Task: estimate the PBEsol result for monoclinic CuAu2Ag6Sn3 (space group C2/m) (remark: doubtful: the cell and its end members may not have kept one structure).
Answer: E_mix (ref. AuAg2Sn and CuAg2Sn, both P4/mmm) 4.602 meV/atom